Computed values

Compound	Symmetry	Method	Real permittivity ε′ at 633 nm	Absorptive part ε_2 of the complex permittivity for 633 nm light
PdRhO₂ delafossite	-	r2SCAN	4.6	10
Hf₆Zn₅In	Immm, No. 71	r2SCAN	-0.07	19